Simulation summary

Calculations on Na4Mg3Nb2O10 (space group P1, no. 1) with r2SCAN yield a volume of the unit cell of 222.5 Å³ and a number of atoms in the cell of 19.